| Compound | Symmetry | Functional | Result |
|---|---|---|---|
| intermetallic PtAg2Sn4 | C2/m, No. 12 | PET-OMat-S (machine-learned potential) | volume of the unit cell 325.3 Å³; number of formula units Z 2 |
| intermetallic CuAu2NiIn | P3m1, No. 156 | BEEF-vdW | unit cell volume 92.79 Å³; number of formula units Z 1 |
| Sc2C3N6 | C2/m, No. 12 | r2SCAN | cell volume 240.6 Å³; number of atoms in the cell 22 |
| NaBrF2 | P6_3/mmc, No. 194 | PET-MAD-S 1.6 (machine-learned potential) | unit cell volume 145.1 Å³; number of atoms in the cell 8 |